With DFT (r2SCAN), we obtain for hexagonal VGe2 (P6222) an energy span of the magnon dispersion of 113 meV.
With DFT (r2SCAN), we obtain for tetragonal Ti2PdIn (P4/mmm) an energy span of the magnon dispersion of 449 meV.